When orthorhombic Gd₂NCl₂I (space group Pbcn) is calculated with PBE+U, the total spin moment per formula unit is 0.00 μB.

When Ruddlesden–Popper Sr₂FeO₃F is calculated with HSE (remark: other calculations of this phase find no net moment), the total spin moment per formula unit is 5.00 μB.

When LaNiI (space group P-3m1) is calculated with r2SCAN+rVV10, the total spin moment per formula unit is 0.00 μB.

When hexagonal MnVN₂Br₂ (space group P6̄m2) is calculated with r²SCAN (remark: another spin order may be lower), the total spin moment per formula unit is 5.81 μB.

We ran r²SCAN on cubic Mg₄RhPd₃ (space group Im3̄m) and found that its total spin moment per formula unit is 0.00 μB.

When hexagonal WRu₂Co (space group P6̄m2) is calculated with LDA (remark: another spin order may be lower), the total spin moment per formula unit is 1.04 μB.

We ran TM on rhombohedral Rb₂MoWCl₁₂ (space group R3̄m) (remark: another spin order may be lower) and found that its total spin moment per formula unit is 2.00 μB.

When rhombohedral hafnium dichloride (HfCl₂) (space group R3m) is calculated with HSE06+D3, the total spin moment per formula unit is 0.00 μB.